## KInSTe [No. 9]
GGA-PBEsol results
conventional cell volume (Z = 4): 534.1 Å³

## KYO₂ [No. 166]
r²SCAN results
unit cell volume (hexagonal axes, 12 atoms): 192.2 Å³

## PdCuSn2 [Fm-3m]
r²SCAN results
conventional cell volume: 298.5 Å³
number of atoms in the cell: 16
volume per atom: 18.65 Å³

## Y9Al3SO2 [P-3m1]
r²SCAN results
conventional cell volume (Z = 1): 342.4 Å³
volume per atom: 22.82 Å³

## orthorhombic palladium monosilicide
PET-OMat-S (machine-learned potential) results
unit-cell volume (8 atoms): 120.4 Å³

## Nb₇Ru [No. 229]
GGA-PBE results
volume of the unit cell (Z = 2): 279.0 Å³

## SnCdSeTe [P63mc]
r2SCAN+rVV10 results
unit cell volume: 264.8 Å³
number of formula units Z: 2

## K2Ce(PO4)2 [I41/amd]
revPBE+D3 results
unit cell volume: 846.0 Å³
number of atoms in the cell: 52

## CsAgIn₄ [No. 129]
r2SCAN+rVV10 results
unit cell volume: 365.3 Å³
number of formula units Z: 2

## Pt₅Cu₂Ge [No. 55]
r²SCAN results
unit cell volume: 228.6 Å³
number of formula units Z: 2

## Sc6Zn2CS [C2/m]
GGA-PBEsol results
conventional cell volume: 368.8 Å³
number of atoms in the cell: 20

## Lu₆Al₂C [No. 123]
r2SCAN+rVV10 results
volume of the conventional unit cell (Z = 1): 202.8 Å³

## zincblende beryllium oxide
LDA results
conventional cell volume (8 atoms): 53.14 Å³
volume per atom: 6.642 Å³

## Mg₄HfSiO₈ [No. 216]
LDA results
unit-cell volume (56 atoms): 573.4 Å³

## TaNb₅C₃N₃ [No. 8]
GGA-PBEsol results
unit-cell volume (Z = 2): 258.6 Å³

## VFeSi [No. 62]
r²SCAN results
unit cell volume (12 atoms): 148.7 Å³
volume per atom: 12.39 Å³

## sphene (calcium titanium silicate) [No. 15]
SCAN results
unit cell volume: 365.4 Å³
number of atoms in the cell: 32
volume per atom: 11.42 Å³

## GaAlO₃ [No. 161]
GGA-PBE results
unit cell volume (hexagonal axes): 283.8 Å³
number of atoms in the cell: 30

## CuPt-ordered GaAlAs₂ [No. 160]
GFN1-xTB (tight binding) results
conventional cell volume (hexagonal axes): 273.9 Å³
number of atoms in the cell: 12

## MgZnInIrTeO₈ [No. 4]
HSE results
cell volume V: 312.0 Å³
number of atoms in the cell: 26

## EuFe₄Al₈ [No. 139]
PBE+U results
unit-cell volume (26 atoms): 390.8 Å³
volume per atom: 15.03 Å³

## CrAu₅ [No. 12]
PET-OMat-S (machine-learned potential) results
remark: not the ground state
cell volume: 208.8 Å³
number of formula units Z: 2

## YSc₂Ni [No. 62]
r²SCAN results
unit cell volume: 360.8 Å³
number of formula units Z: 4
volume per atom: 22.55 Å³

## Ba₂ZnSi₃ [No. 191]
r²SCAN results
volume of the conventional unit cell (12 atoms): 310.0 Å³